Simulation summary

## RbK2H3 (space group Immm)
r2SCAN shifted to the HSE06 gap results
n(0): 1.59
ion-clamped dielectric constant: 2.52
RI at 589 nm: 1.63
long-wavelength Δn: 0.001
refractive-index anisotropy at 589 nm: 0.001
constringence: 18

## P$_2$N$_7$H$_{12}$Br (space group P$\bar{1}$)
r2SCAN+rVV10 shifted to the HSE06 gap results
n(0): 1.66
ion-clamped dielectric constant: 2.76
RI at 589 nm: 1.68
long-wavelength Δn: 0.060
refractive-index anisotropy at 589 nm: 0.062
constringence: 52

## CdGaAsS (space group R3m)
r2SCAN shifted to the HSE06 gap results
n(0): 2.81
ion-clamped dielectric constant: 7.90
RI at 589 nm: 3.15
long-wavelength Δn: 0.120
refractive-index anisotropy at 589 nm: 0.138
optical absorption edge at 1 μm⁻¹ (direct transitions only): 1.45 eV

## rubidium promethium actinium oxide Rb$_4$PmAc$_3$O$_8$ (space group R$\bar{3}$m)
r2SCAN shifted to the HSE06 gap results
n(0): 1.85
ion-clamped dielectric constant: 3.41
RI at 589 nm: 1.88
long-wavelength Δn: 0.069
refractive-index anisotropy at 589 nm: 0.077
constringence: 35

## strontium lead cadmium fluoride SrPb$_2$CdF$_8$ (space group Pmmm)
r2SCAN shifted to the HSE06 gap results
n(0): 1.69
ion-clamped dielectric constant: 2.85
RI at 589 nm: 1.71
long-wavelength Δn: 0.005
refractive-index anisotropy at 589 nm: 0.005
constringence: 43

## HoOCl (space group P4/nmm)
r2SCAN shifted to the HSE06 gap results
n(0): 1.98
ion-clamped dielectric constant: 3.90
RI at 589 nm: 2.01
long-wavelength Δn: 0.042
refractive-index anisotropy at 589 nm: 0.044
constringence: 47

## CsCuBe2F8 (space group R-3)
r2SCAN shifted to the HSE06 gap results
n(0): 1.54
ion-clamped dielectric constant: 2.38
RI at 589 nm: 1.60
long-wavelength Δn: 0.029
refractive-index anisotropy at 589 nm: 0.045
constringence: 9.6

## C$_9$H$_{16}$B$_9$CoP$_2$ (space group P$\bar{1}$)
r2SCAN+rVV10 shifted to the HSE06 gap results
n(0): 2.02
ion-clamped dielectric constant: 4.07
RI at 589 nm: 2.10
long-wavelength Δn: 0.166
refractive-index anisotropy at 589 nm: 0.238
constringence: 14

## yttrium palladium fluoride YPdF$_5$ (space group P$\bar{1}$)
r2SCAN shifted to the HSE06 gap results
n(0): 1.54
ion-clamped dielectric constant: 2.36
RI at 589 nm: 1.55
long-wavelength Δn: 0.096
refractive-index anisotropy at 589 nm: 0.103
constringence: 47

## α-Mn2V2O7 (space group P-1)
r2SCAN+U shifted to the HSE06 gap results
n(0): 2.27
ion-clamped dielectric constant: 5.15
RI at 589 nm: 2.58
long-wavelength Δn: 0.190
refractive-index anisotropy at 589 nm: 0.349
optical absorption edge at 1 μm⁻¹ (direct transitions only): 2.23 eV

## C11H13N3O8 (space group P-1)
r2SCAN+rVV10 shifted to the HSE06 gap results
n(0): 1.65
ion-clamped dielectric constant: 2.74
RI at 589 nm: 1.68
long-wavelength Δn: 0.272
refractive-index anisotropy at 589 nm: 0.292
constringence: 36

## Zn$_2$SiTe$_4$ (space group I$\bar{4}$2m)
r2SCAN+rVV10 shifted to the HSE06 gap results
n(0): 2.85
ion-clamped dielectric constant: 8.13
RI at 589 nm: 3.22
long-wavelength Δn: 0.017
refractive-index anisotropy at 589 nm: 0.016
optical absorption edge at 1 μm⁻¹ (direct transitions only): 2.56 eV

## K3Sr(PO4)2 (space group C2/m)
r2SCAN shifted to the HSE06 gap results
n(0): 1.82
ion-clamped dielectric constant: 3.32
long-wavelength Δn: 0.651
refractive-index anisotropy at 589 nm: 0.680
optical absorption edge at 1 μm⁻¹ (direct transitions only): 1.93 eV
calculated absorption onset energy minus bandgap: 0.00 eV

## (NH$_4$)$_2$C$_4$O$_4$ (space group P2$_1$/c)
r2SCAN+rVV10 shifted to the HSE06 gap results
n(0): 1.76
ion-clamped dielectric constant: 3.09
RI at 589 nm: 1.81
long-wavelength Δn: 0.400
refractive-index anisotropy at 589 nm: 0.457
constringence: 19

## sodium protactinium uranium nitride Na$_3$Pa$_3$UN$_8$ (space group R$\bar{3}$m)
r2SCAN shifted to the HSE06 gap results
n(0): 2.40
ion-clamped dielectric constant: 5.75
RI at 589 nm: 2.51
long-wavelength Δn: 0.485
refractive-index anisotropy at 589 nm: 0.551
constringence: 16

## BaTeF6 (space group Fdd2)
r2SCAN shifted to the HSE06 gap results
n(0): 1.59
ion-clamped dielectric constant: 2.53
RI at 589 nm: 1.61
long-wavelength Δn: 0.027
refractive-index anisotropy at 589 nm: 0.029
constringence: 55